AMSET (on r2SCAN's bands) gives Ba4Sb2Te [I-42d] (light: 638, lifetime: 1, gap: G0W0, bands: semilocal) a mobility of electrons in the cell of 20.5 cm²/(V s) and a mobility of holes in the cell of 35.1 cm²/(V s). AMSET (on r2SCAN's bands) gives TeS7 [P21/c] (light: 450, lifetime: 1, gap: HSE06, bands: semilocal, shift: -0.15) (remark: with an input set by hand) a mobility of electrons in the cell of 15.9 cm²/(V s) and a mobility of holes in the cell of 4.5 cm²/(V s).